DFT results

According to DFT-r2SCAN, YCo5P3 [Pnma] has a DOS at the Fermi level of 0.38 per eV per atom.

According to DFT-r2SCAN, Y10Al3Sb3 [P-62m] has a DOS at the Fermi level of 0.55 per eV per atom.

According to DFT-r2SCAN, Ta6V3Fe3C2 [Imm2] has a DOS at the Fermi level of 0.57 per eV per atom.

At the DFT-r2SCAN level, NbAuZn2 [P4/mmm] shows a DOS at the Fermi level of 0.33 per eV per atom.